DFT results

With r2SCAN+rVV10, we obtain for PuCdBiSb (No. 47) a D(E_F) with spin-orbit interaction of 0.93 per eV per atom.
With r2SCAN, we obtain for Rh4IrZn (Pmmm) a D(E_F) with spin-orbit interaction of 1.21 per eV per atom and a SOC-corrected cohesive energy of 4.91 eV per atom.
With r2SCAN+rVV10, we obtain for CsCuAuS2 (Cmme) a D(E_F) with spin-orbit interaction of 0.36 per eV per atom.
Calculations on Hf2MnFe3 (No. 166) with r2SCAN yield a D(E_F) with spin-orbit interaction of 0.39 per eV per atom and a SOC-corrected cohesive energy of 5.08 eV per atom.
Calculations on HfTi3Al3 (No. 176) with r2SCAN yield a D(E_F) with spin-orbit interaction of 0.48 per eV per atom and a SOC-corrected cohesive energy of 4.76 eV per atom.
Calculations on TaAu5 (No. 123) with r2SCAN yield a D(E_F) with spin-orbit interaction of 0.45 per eV per atom.
Calculations on TaMoN (No. 129) with r2SCAN yield a D(E_F) with spin-orbit interaction of 0.23 per eV per atom.
With r2SCAN, we obtain for NiPd2Sn4 (R-3m) a D(E_F) with spin-orbit interaction of 0.34 per eV per atom.
With r2SCAN, we obtain for Fe2RhPd2Pt (No. 26) a D(E_F) with spin-orbit interaction of 0.49 per eV per atom.
Calculations on Sc4CoTe (No. 11) with r2SCAN yield a D(E_F) with spin-orbit interaction of 0.53 per eV per atom.
Calculations on TaFeRhPt (Pmmm) with r2SCAN yield a D(E_F) with spin-orbit interaction of 0.31 per eV per atom and a SOC-corrected cohesive energy of 6.16 eV per atom.
Calculations on VWSi4 (No. 12) with r2SCAN yield a D(E_F) with spin-orbit interaction of 0.31 per eV per atom and a SOC-corrected cohesive energy of 5.49 eV per atom.